formula; space group; theory; remark; result
Sm2Ni2Si2I; #139; DFT-r2SCAN; -; "mass per unit volume 6.51 g/cm3; energy relative to competing phases 111 meV atom⁻¹; DOS at EF 0.36 per eV per atom"
YIn2N3; Cmc21; DFT-r2SCAN; -; "mass per unit volume 6.09 g/cm3; energy relative to competing phases 89 meV atom⁻¹; cohesive energy 4.51 eV per atom"
amorphous Si57Ca24Ba19 oxide; -; r²SCAN+rVV10; a learned potential made the glass; dens. 3.35 g/cm3
MgPdZn2; Fm-3m; r²SCAN+rVV10; -; "mass per unit volume 7.38 g/cm3; energy relative to competing phases 82 meV atom⁻¹; cohesive energy 2.77 eV per atom; DOS at EF 0.26 per eV per atom"
BaCrS3; #71; DFT-r2SCAN; -; "mass per unit volume 3.64 g/cm3; energy relative to competing phases 190 meV atom⁻¹; cohesive energy 4.21 eV per atom"
V7Co6; #166; DFT-r2SCAN; -; "mass per unit volume 7.74 g/cm3; energy relative to competing phases 73 meV atom⁻¹; cohesive energy 4.78 eV per atom; DOS at EF 0.99 per eV per atom"
Hg2ZnTe3; Imm2; DFT-r2SCAN; -; "mass per unit volume 7.14 g/cm3; energy relative to competing phases 8 meV atom⁻¹; cohesive energy 1.85 eV per atom"
amorphous Si0.53Na0.26Zr0.12Ti0.09O1.61; -; r²SCAN+rVV10; a learned potential made the glass; dens. 2.80 g/cm3